crystal & space group & method & result \\
\hline
tetragonal LuTiGe & No. 129 & N12 & unit-cell volume (6 atoms) 115.8 Å³ \\
NpTa4O12 & I4/mmm & r2SCAN meta-GGA & conventional cell volume (34 atoms) 465.1 Å³; volume per atom 13.68 Å³ \\
orthorhombic ZrSc$_5$GaTe$_2$ & No. 38 & r2SCAN meta-GGA & unit cell volume 405.2 Å³; number of atoms in the cell 18 \\
Sr2TiBiO6 & P4/mmm & DFT (PBEsol) & cell volume V 138.8 Å³; number of formula units Z 1; volume per atom 13.88 Å³ \\
hcp Mn & P63/mmc & MEAM (force field) & unit cell volume (2 atoms) 24.95 Å³ \\
rhombohedral NaGdS$_2$ & No. 166 & DFT-LDA & unit cell volume (hexagonal axes) 260.2 Å³; number of atoms in the cell 12 \\
tetragonal Zn$_4$Sb$_2$IBr & No. 82 & r2SCAN meta-GGA & volume of the unit cell (16 atoms) 475.9 Å³ \\
ZrSi2 & P6222 & rev-vdW-DF2 & unit cell volume (Z = 3) 149.8 Å³ \\
Cs2LaLuS4 & P-3m1 & DFT-LDA & volume of the conventional unit cell (8 atoms) 224.9 Å³ \\
tetragonal Ag$_3$PS$_4$ & No. 121 & PET-MAD-S 1.6+D3(BJ) (machine-learned potential) & unit cell volume 341.2 Å³; number of atoms in the cell 16 \\
trigonal ZnSnSeTe & No. 156 & DFT-LDA & unit-cell volume 222.0 Å³; number of atoms in the cell 8; volume per atom 27.76 Å³ \\
triclinic NbBr$_5$ & No. 2 & HSE06 hybrid DFT & cell volume (Z = 2) 491.6 Å³; volume per atom 40.97 Å³ \\
hexagonal CaBeB & No. 194 & r2SCAN meta-GGA & unit-cell volume 89.34 Å³; number of atoms in the cell 6 \\
rhombohedral AgBiSe2 & R-3m & DFT (PBEsol) & volume of the conventional unit cell (hexagonal axes) 293.2 Å³; number of atoms in the cell 12; volume per atom 24.44 Å³ \\
cubic LaMn$_3$Sc$_4$O$_{12}$ & No. 204 & r2SCAN+U & cell volume V (40 atoms) 458.4 Å³ \\
orthorhombic TiTaNi$_2$Al$_4$ & No. 25 & SCAN+rVV10 & cell volume V (Z = 1) 112.4 Å³ \\